TaSeS (space group P63mc) by r2SCAN+rVV10 → net magnetisation 0.00 μB per formula unit
Cu2Al2Se3S (space group C2) by HSE → total spin moment 0.00 μB/formula unit
Cs4IrO4 (space group C2/m) by HSEsol (remark: other calculations of this phase find no net moment) → net moment 3.00 μB/formula unit
BaIr2Co (space group R3m) by WC (remark: another spin order may be lower) → net moment 2.02 μB/formula unit
AcIr2BeB (space group Fdd2) by GGA-PBE → net moment per formula unit 0.00 μB
BeZrN2 (space group P63/mmc) by r²SCAN → magnetic moment per formula unit 0.00 μB
SrPtNi4 (space group P-6m2) by r²SCAN (remark: another spin order may be lower) → magnetic moment per formula unit 2.56 μB
GdCoPbSi2 (space group Fmm2) by PBEsol+SOC (remark: another spin order may be lower) → total spin moment 6.79 μB/formula unit